## Ba3MgIr2O9 [P-3m1]
r²SCAN results
average volume of barium atoms by Bader partitioning: 20.7 Å^3
average volume of magnesium atoms by Bader partitioning: 4.7 Å^3
average volume of iridium atoms by Bader partitioning: 11.0 Å^3
average volume of oxygen atoms by Bader partitioning: 12.0 Å^3

## NaCoNp2S4 [Cmcm]
r²SCAN results
average volume of sodium atoms by Bader partitioning: 10.8 Å^3
average volume of cobalt atoms by Bader partitioning: 13.7 Å^3
average volume of neptunium atoms by Bader partitioning: 20.6 Å^3
average volume of sulfur atoms by Bader partitioning: 29.8 Å^3